Calculated properties

With r2SCAN+rVV10, we obtain for the 119Sn Mössbauer spectrum of monoclinic Sn4PTe2Se (P2/m, No. 10) a mean isomer shift against CaSnO3 or SnO2 of 3.23 mm/s.
With r²SCAN, we obtain for the 119Sn Mössbauer spectrum of Y2PtSn4 (Amm2) a mean isomer shift against CaSnO3 or SnO2 of 1.94 mm/s.
Calculations on the 119Sn Mössbauer spectrum of Y2Pt3GaSn4 (P-4m2) with r²SCAN yield a mean isomer shift against CaSnO3 or SnO2 of 1.55 mm/s.
Calculations on the 119Sn Mössbauer spectrum of orthorhombic Sn2MnSbS5 (Cmc21, No. 36) with r2SCAN+rVV10 yield a mean isomer shift against CaSnO3 or SnO2 of 3.30 mm/s.